compound & space group & theory & result \\
\hline
CrFeLa$_2$O$_6$ & P2$_1$/c & r²SCAN+U & frequency of the lowest Γ-point optical mode 82 1/cm \\
TiS & P63/mmc & DFT (r2SCAN) & frequency of the lowest Γ-point optical mode 244 1/cm; highest zone-centre vibrational wavenumber excluding the longitudinal-optical (LO) shift 346 1/cm \\